DFT results

## MoRhP2 in P63/mmc
r²SCAN results
field gradient Vzz (P): 1.50 ×10²¹ V/m²
field gradient's asymmetry (P): 0.00

## Cr5Si3B in P63/mcm
r²SCAN results
states at the Fermi level per eV per atom of its element (Cr 3d): 0.97
states at the Fermi level per eV per atom of its element (Si 3p): 0.058
states at the Fermi level per eV per atom of its element (B 2p): 0.065

## potassium hexafluorotechnetate(IV) (K2TcF6) in P-3m1
HSE results
calculated band gap: 4.4 eV

## Cu2Ge2O5 in C2
r²SCAN results
volume: 10 Å³/atom

## B12BaSc in Fm-3m
r²SCAN results
electrons per atom (filled shells, Ba 5p): 5.9
band centre from the Fermi level (filled shells, Ba 5p): -12.74 eV
electrons per atom (filled shells, Sc 3d): 1.5
band centre from the Fermi level (filled shells, Sc 3d): -2.51 eV
electrons per atom (filled shells, B 2p): 2.5
band centre from the Fermi level (filled shells, B 2p): -5.22 eV

## TaPt2S3Se3 in P3m1, -1.6% uniaxial strain along [1-100]
r2SCAN+D3(BJ) results
remark: without LO-TO splitting
highest zone-center phonon frequency: 342 cm-1

## tetradymite-type Bi2SeTe2 in R-3m, Cd_Bi center, 1 in 14
optB88-vdW results
calculated widest gap near the Fermi level: 0.532 eV
calculated gap between filled and empty levels: 0.000 eV
experiment: Bi2SeTe2 (R-3m): band gap = 0.3 eV (n-type)

## Au3CuIn3Pd2 in P-62m
r²SCAN results
interband ε2 (3 eV): 10
interband ε2 (5 eV): 6.4

## LaAu3Zn9 in C2/m
r²SCAN results
unscreened plasma energy of free electrons: 4.58 eV
least unscreened plasma energy over polarisations: 4.20 eV
lowest plasmon: 11.87 eV
plasmonic quality −ε1/ε2 at 633 nm: 0.74
sunlight absorbed by an opaque piece: 28 %
daylight through a 10 nm film: 25 %

## Rh6WZn5 in Cmmm
r²SCAN results
states at the Fermi level per eV per atom of its element (W 5d): 0.48
states at the Fermi level per eV per atom of its element (Rh 4d): 0.48
states at the Fermi level per eV per atom of its element (Zn 3d): 0.015

## Y3Rh3Zn in Cmcm
r²SCAN results
plasma frequency: 3.06 eV
rms Fermi velocity: 3.46 ×10⁵ m/s
resistivity times mean free path: 19.6 ×10⁻¹⁶ Ω m²
lowest plasma frequency: 2.76 eV
highest plasma frequency: 3.55 eV
resistivity times mean free path along best axis: 14.8 ×10⁻¹⁶ Ω m²

## strontium dioxide (SrO2) in I4/mmm
HSE results
lattice constant a: 3.538 Å
lattice constant c: 6.701 Å
experiment: a = 3.57, c = 6.63 Å (tetragonal, X-ray diffraction)

## Cl6GdLa in R3
an estimate of Ce³⁺'s light (r2SCAN+U ΔSCF and a learned potential's force constants) results
estimated Stokes shift of Ce³⁺: 0.13 eV
estimated width of each of Ce³⁺'s two emission bands at 300 K: 143 meV

## Ag7CmTiV7O8F32 in P1
r²SCAN results
volume: 13 Å³/atom

## Au3Mg2Zr3 in P63/mcm
r²SCAN results
elastic constant (C11): 193 GPa
elastic constant (C12): 90.3 GPa
elastic constant (C13): 63.2 GPa
elastic constant (C33): 176 GPa
elastic constant (C44): 41.7 GPa

## B8O in Cm, electrons in the conduction band
HSE06 with spin–orbit coupling results
Seebeck coefficient at 600 K (doping 1e+18 per cm³): -688 μV/K
Seebeck coefficient at 600 K (doping 1e+19 per cm³): -490 μV/K
Seebeck coefficient at 600 K (doping 1e+20 per cm³): -295 μV/K
Seebeck coefficient at 600 K (doping 1e+21 per cm³): -119 μV/K